Simulation summary

Q: What does r²SCAN give for amorphous ZrO<sub>2</sub> with a LuW metal gate (remark: a learned potential made the glass)?
A: The vacuum work function of the electrode cleaved from the insulator is 3.11 eV and the unrelaxed interfacial separation energy per unit area is 4.15 J m⁻².